Calculated properties

formula; symmetry; method; S_vib at 50 K [J/(mol K)]; S_vib at 100 K [J/(mol K)]; S_vib at 200 K [J/(mol K)]; S_vib at 298 K [J/(mol K)]; S_vib at 600 K [J/(mol K)]; S_vib at 1000 K [J/(mol K)]
orthorhombic Ga2 Ge1 Li2 S6; Fdd2; r²SCAN; 32; 98; 221; 312; 493; 630
cubic In1 Li1 O8 Rh4; F-43m; r²SCAN; 11; 46; 140; 230; 437; 606
monoclinic Cs3 Se6 Sr2 U1; C2/m; r²SCAN+rVV10; 101; 242; 428; 544; 750; 902
orthorhombic Ga2 S1 Se2; Imm2; r²SCAN+rVV10; 21.5; 60.5; 123.5; 168.0; 251.5; 314.0